Calculated properties

r2SCAN meta-GGA gives orthorhombic Cr3C2 a unit cell volume of 178.0 Å³ and a number of atoms in the cell of 20. r2SCAN meta-GGA predicts that RaAuSeF [P4/nmm] has a unit-cell volume of 188.0 Å³ and a number of atoms in the cell of 8. revTPSS gives CSi3O8 [C2/m] a unit-cell volume (Z = 2) of 185.2 Å³. DFT (PBEsol) predicts that Al2PAs [R3m] has a unit-cell volume (hexagonal axes, 12 atoms) of 259.9 Å³ and a volume per atom of 21.66 Å³. MACE-MPA-0 (machine-learned potential) predicts that TaVTi4Ga2 [I4/mmm] (remark: doubtful: it relaxed to a cell whose proportions differ from the given one's by over 8%) has a unit-cell volume of 253.8 Å³ and a number of formula units Z of 2. r2SCAN meta-GGA predicts that V2Si [Pnma] has a unit-cell volume (12 atoms) of 159.6 Å³. DFT (PBEsol) gives Cu2GaAlO4 [P-6m2] a unit cell volume of 166.4 Å³, a number of formula units Z of 2 and a volume per atom of 10.40 Å³. MACE-MPA-0 (machine-learned potential) predicts that Y3Pd2Sn7 [R-3m] has a volume of the conventional unit cell (hexagonal axes, Z = 3) of 904.2 Å³. DFT-LDA predicts that Sr2CuGa3 [P-6m2] (remark: doubtful: it relaxed to a cell whose proportions differ from the given one's by over 8%) has a unit-cell volume (6 atoms) of 138.7 Å³ and a volume per atom of 23.11 Å³. r²SCAN+rVV10 gives Cs2SrSnI6 [P4/mmm] a volume of the conventional unit cell of 492.5 Å³ and a number of formula units Z of 1. r²SCAN+rVV10 gives Ca4NF5 [P2/m] a unit cell volume (10 atoms) of 140.7 Å³. r²SCAN+rVV10 predicts that Ta3WSeTe7 [Cm] has a unit cell volume (Z = 2) of 632.7 Å³. MACE-MPA-0 (machine-learned potential) gives Cu2AsTe [P-6m2] a unit cell volume of 74.09 Å³, a number of atoms in the cell of 4 and a volume per atom of 18.52 Å³. PET-OMat-S (machine-learned potential) predicts that rhombohedral CsGeI3 has a unit-cell volume (hexagonal axes) of 692.6 Å³, a number of atoms in the cell of 15 and a volume per atom of 46.17 Å³. r2SCAN meta-GGA predicts that Y2MnAsO8 [I-4m2] has a unit cell volume (24 atoms) of 313.9 Å³. r2SCAN meta-GGA gives Zr3Au2Zn4 [C2/m] a conventional cell volume (18 atoms) of 312.8 Å³. r2SCAN meta-GGA predicts that fluorite-type PtIn2 has a conventional cell volume (Z = 4) of 262.7 Å³. r²SCAN+SOC predicts that TiV3C2P2 [P3m1] has a volume of the unit cell (8 atoms) of 90.94 Å³ and a volume per atom of 11.37 Å³. PET-OMat-S (machine-learned potential) predicts that MgCdZn2SeS3 [Cm] has a unit cell volume of 371.6 Å³ and a number of formula units Z of 2. r²SCAN+rVV10 predicts that PbTiOF4 [Pbcm] has a unit-cell volume of 365.4 Å³ and a number of formula units Z of 4. r2SCAN meta-GGA predicts that CaLaCuS3 [Pnma] has a unit cell volume of 509.8 Å³, a number of formula units Z of 4 and a volume per atom of 21.24 Å³. r2SCAN meta-GGA gives Li3LuBr6 [C2] a unit-cell volume (20 atoms) of 521.4 Å³ and a volume per atom of 26.07 Å³. MS2 gives B1 PbS a volume of the unit cell of 209.3 Å³, a number of atoms in the cell of 8 and a volume per atom of 26.16 Å³. SCAN+rVV10 gives Ru4Zn3Sn [I4/mmm] a unit cell volume of 222.9 Å³ and a number of formula units Z of 2.